When Cr2NbO6 (space group P63/mcm) is calculated with r2SCAN+U, the net magnetic moment μ is 0.00 Bohr magnetons per atom. We ran r2SCAN on gamma′-tetracobalt nitride and found that its net magnetic moment μ is 1.37 Bohr magnetons per atom. When monoclinic titanium(II) oxide is calculated with r2SCAN, the net magnetic moment μ is 0.00 Bohr magnetons per atom. We ran RPBE on CuHg(SeO3)2 (space group No. 14) (remark: it relaxed far from the starting structure; in its own antiferromagnetic order) and found that its net magnetic moment μ is 0.00 Bohr magnetons per atom.